* tetragonal Sc2TiZnN (P4/mmm): BEEF-vdW cell volume V (Z = 1) 79.99 Å³, volume per atom 16.00 Å³
* GeTe3 (P1): r2SCAN+rVV10 unit cell volume 373.8 Å³, number of atoms in the cell 12
* Ca2ZnAs2 (I4/mmm): PET-OMat-S (machine-learned potential) unit cell volume 285.2 Å³, number of atoms in the cell 10
* cubic LaSc3 (Pm-3m): PBEsol volume of the unit cell 105.0 Å³, number of formula units Z 1